| compound | space group | theory | result |
|---|---|---|---|
| Hg3NbF6 | P-31m, no. 162 | r2SCAN+rVV10 | imaginary part of the interband dielectric function at 0.5 eV 0.02; imaginary part of the interband dielectric function at 0.75 eV 0.01; imaginary part of the interband dielectric function at 1 eV 0.10; imaginary part of the interband dielectric function at 1.25 eV 0.94; imaginary part of the interband dielectric function at 1.5 eV 1.0; imaginary part of the interband dielectric function at 2 eV 0.46 |
| PdUSe3 | Pnma, no. 62 | r²SCAN | imaginary part of the interband dielectric function at 3 eV 9.8; imaginary part of the interband dielectric function at 5 eV 8.4 |
| CaNi4Zn | P-6m2, no. 187 | r²SCAN | imaginary part of the interband dielectric function at 0.5 eV 80; imaginary part of the interband dielectric function at 0.75 eV 53; imaginary part of the interband dielectric function at 1 eV 40; imaginary part of the interband dielectric function at 1.25 eV 38; imaginary part of the interband dielectric function at 1.5 eV 31; imaginary part of the interband dielectric function at 2 eV 19 |
| Ag3GaAl6 | P-3m1 | r²SCAN | imaginary part of the interband dielectric function at 3 eV 9.4; imaginary part of the interband dielectric function at 5 eV 2.1 |
| La3Pt2AuIn3 | P-62m, no. 189 | r²SCAN | imaginary part of the interband dielectric function at 3 eV 12; imaginary part of the interband dielectric function at 5 eV 6.8 |
| In3Ga4Sn | Pmmn, no. 59 | r²SCAN | imaginary part of the interband dielectric function at 0.5 eV 215; imaginary part of the interband dielectric function at 0.75 eV 141; imaginary part of the interband dielectric function at 1 eV 95; imaginary part of the interband dielectric function at 1.25 eV 64; imaginary part of the interband dielectric function at 1.5 eV 45; imaginary part of the interband dielectric function at 2 eV 24 |
| Ta4Cr3 | P6/mmm, no. 191 | r²SCAN | imaginary part of the interband dielectric function at 3 eV 21; imaginary part of the interband dielectric function at 5 eV 9.2 |
| La2Cu5Zn | Cmcm | r²SCAN | imaginary part of the interband dielectric function at 3 eV 11; imaginary part of the interband dielectric function at 5 eV 5.3 |
| ScNiRuIn | Pmmm, no. 47 | r²SCAN | imaginary part of the interband dielectric function at 0.5 eV 48; imaginary part of the interband dielectric function at 0.75 eV 44; imaginary part of the interband dielectric function at 1 eV 40; imaginary part of the interband dielectric function at 1.25 eV 37; imaginary part of the interband dielectric function at 1.5 eV 32; imaginary part of the interband dielectric function at 2 eV 18 |
| Ba6Ni25S27 | Pm-3m, no. 221 | r²SCAN | imaginary part of the interband dielectric function at 3 eV 3.3; imaginary part of the interband dielectric function at 5 eV 7.1 |
| HfTa14Nb | Cmmm | r²SCAN | imaginary part of the interband dielectric function at 3 eV 14; imaginary part of the interband dielectric function at 5 eV 15 |
| CaCo2P2 | P-3m1, no. 164 | r²SCAN | imaginary part of the interband dielectric function at 0.5 eV 29; imaginary part of the interband dielectric function at 0.75 eV 29; imaginary part of the interband dielectric function at 1 eV 7.0; imaginary part of the interband dielectric function at 1.25 eV 9.6; imaginary part of the interband dielectric function at 1.5 eV 17; imaginary part of the interband dielectric function at 2 eV 16 |
| CaNiPdP2 | I-4m2, no. 119 | r²SCAN | imaginary part of the interband dielectric function at 0.5 eV 25; imaginary part of the interband dielectric function at 0.75 eV 15; imaginary part of the interband dielectric function at 1 eV 16; imaginary part of the interband dielectric function at 1.25 eV 12; imaginary part of the interband dielectric function at 1.5 eV 12; imaginary part of the interband dielectric function at 2 eV 11 |
| SrNiGe2 | Cmcm, no. 63 | r²SCAN | imaginary part of the interband dielectric function at 0.5 eV 47; imaginary part of the interband dielectric function at 0.75 eV 31; imaginary part of the interband dielectric function at 1 eV 22; imaginary part of the interband dielectric function at 1.25 eV 16; imaginary part of the interband dielectric function at 1.5 eV 13; imaginary part of the interband dielectric function at 2 eV 10 |
| TaW4Mo | P21/m, no. 11 | r²SCAN | imaginary part of the interband dielectric function at 3 eV 21; imaginary part of the interband dielectric function at 5 eV 21 |
| Sc4Co3Ni | P4/mmm, no. 123 | r²SCAN | imaginary part of the interband dielectric function at 0.5 eV 4.3; imaginary part of the interband dielectric function at 0.75 eV 9.1; imaginary part of the interband dielectric function at 1 eV 17; imaginary part of the interband dielectric function at 1.25 eV 19; imaginary part of the interband dielectric function at 1.5 eV 18; imaginary part of the interband dielectric function at 2 eV 14 |
| Cu4AgZn2 | Immm, no. 71 | r²SCAN | imaginary part of the interband dielectric function at 0.5 eV 79; imaginary part of the interband dielectric function at 0.75 eV 51; imaginary part of the interband dielectric function at 1 eV 27; imaginary part of the interband dielectric function at 1.25 eV 15; imaginary part of the interband dielectric function at 1.5 eV 9.3; imaginary part of the interband dielectric function at 2 eV 8.5 |
| Ni12ZnB5 | Immm, no. 71 | r²SCAN | imaginary part of the interband dielectric function at 3 eV 9.8; imaginary part of the interband dielectric function at 5 eV 6.8 |
| Ba2PtSb3 | Fmmm, no. 69 | r2SCAN+rVV10 | imaginary part of the interband dielectric function at 0.5 eV 25; imaginary part of the interband dielectric function at 0.75 eV 9.8; imaginary part of the interband dielectric function at 1 eV 10; imaginary part of the interband dielectric function at 1.25 eV 12; imaginary part of the interband dielectric function at 1.5 eV 13; imaginary part of the interband dielectric function at 2 eV 17 |
| La2Mg6Ag | C2/m, no. 12 | r²SCAN | imaginary part of the interband dielectric function at 3 eV 9.5; imaginary part of the interband dielectric function at 5 eV 4.8 |
| Mg2RhIn2 | I41/amd, no. 141 | r²SCAN | imaginary part of the interband dielectric function at 3 eV 10; imaginary part of the interband dielectric function at 5 eV 4.6 |
| Ba4Cd3Tl | I4/mmm, no. 139 | r²SCAN | imaginary part of the interband dielectric function at 3 eV 3.3; imaginary part of the interband dielectric function at 5 eV 2.4 |
| SnIrTe4 | C2/m, no. 12 | r2SCAN+rVV10 | imaginary part of the interband dielectric function at 0.5 eV 26; imaginary part of the interband dielectric function at 0.75 eV 19; imaginary part of the interband dielectric function at 1 eV 17; imaginary part of the interband dielectric function at 1.25 eV 20; imaginary part of the interband dielectric function at 1.5 eV 26; imaginary part of the interband dielectric function at 2 eV 23 |
| TiPd2Pt | P4/mmm, no. 123 | r²SCAN | imaginary part of the interband dielectric function at 3 eV 32; imaginary part of the interband dielectric function at 5 eV 6.1 |